First-principles data

As2O3 (space group R3m), -1% uniaxial deformation along [1-100]
functional: rev-vdW-DF2
remark: doubtful: it relaxed to a cell whose proportions differ from the given one's by over 8%
energy difference ΔE with respect to the unstrained lattice: 0.706 meV atom⁻¹
tension-positive uniaxial stress: -1.123 GPa

MnCmGeO5 (space group P-1)
functional: r2SCAN+U
magnitude of the spin contribution to the manganese magnetic moment in the presence of SOC: 3.30 Bohr magnetons
absolute local spin moment on curium including SOC: 6.19 Bohr magnetons
net spin moment with SOC: 2.84 μB per formula unit

Bi4In2S9 (space group P-3c1), interstitial Bi, in the growth that favours it most
functional: r2SCAN+rVV10 with HSE06 band edges
remark: further charges may be stable
formation energy at the VBM for charge state +3: -2.09 eV
formation energy at the VBM for charge state +1: 0.01 eV

Cs2Ce2PaSe6 (space group C2/m)
functional: r2SCAN+rVV10
formation enthalpy: -1.9 eV atom⁻¹

LaInGeSe4 (space group P21)
functional: r2SCAN+rVV10
me*: 0.57 m_e

melt-quenched amorphous In0.54Sn0.3Zn0.16O1.57
functional: r2SCAN+rVV10
remark: a learned potential made the glass
phonon heat capacity Cv(100 K) in the harmonic approximation: 0.169 J g⁻¹ K⁻¹
phonon heat capacity Cv(150 K) in the harmonic approximation: 0.245 J g⁻¹ K⁻¹
phonon heat capacity Cv(200 K) in the harmonic approximation: 0.304 J g⁻¹ K⁻¹
phonon heat capacity Cv(250 K) in the harmonic approximation: 0.346 J g⁻¹ K⁻¹
phonon heat capacity Cv(300 K) in the harmonic approximation: 0.377 J g⁻¹ K⁻¹
phonon heat capacity Cv(400 K) in the harmonic approximation: 0.415 J g⁻¹ K⁻¹

LiN3 (space group C2/m), holes
functional: r2SCAN with spin–orbit coupling
maximum power factor divided by relaxation time at 300 K: 11 ×10¹⁰ W/(m K² s)
maximum power factor divided by relaxation time at 600 K: 36 ×10¹⁰ W/(m K² s)
maximum power factor divided by relaxation time at 900 K: 60 ×10¹⁰ W/(m K² s)

Na7Y2(P3O10)(P2O7)2 (space group P2/c)
functional: HSE06
calculated electronic band gap: 6.8 eV

SbAsO4 (space group P21/m)
functional: r2SCAN+rVV10 and r2SCAN
electron–LO-phonon coupling constant αe: 3.25
stabilisation energy of the electron polaron: 183 meV
electron effective mass including polaronic renormalisation: 2.4 m_e
Fröhlich polaron coupling constant for holes: 3.22
E_bind of the hole polaron: 182 meV

MoGeAs (space group C2/m)
functional: HSE06
calculated electronic band gap: 0.0 eV

BiMnSbO6 (space group P-31c)
functional: r2SCAN+U
me*: 1.40 m_e

CoRh2O4 (space group Fd-3m), at 300 K
functional: r2SCAN+U
cutoff frequency for 50% of the phonon heat transport: 90 cm-1
cutoff frequency for 90% of the phonon heat transport: 195 cm-1

PaNF (space group R-3m)
functional: r2SCAN
mean Pa Bader volume: 17.7 Å^3
mean N Bader volume: 13.6 Å^3
mean F Bader volume: 12.3 Å^3

PbSc3N2 (space group P63/mmc), (10-12) surface
functional: r2SCAN+rVV10
E_surf: 1.7 J/m^2

Ca4La2Sb3O2 (space group I4/mmm)
functional: r2SCAN+rVV10
reflectivity for light of wavelength 450 nm: 33 %
reflectivity for light of wavelength 550 nm: 34 %
reflectivity for light of wavelength 633 nm: 28 %
reflectivity for light of wavelength 650 nm: 28 %

LaCu3Al2 (space group Cmcm)
functional: r2SCAN
bare intraband plasma frequency ħω_p: 3.51 eV
lowest bare plasma energy over all polarisations: 3.36 eV
lowest plasmon energy: 13.02 eV
percentage of solar radiation absorbed by an opaque slab: 41 %
luminous transmittance T_lum for a 10 nm thin film: 22 %
width of the hyperbolic region: 0.00 eV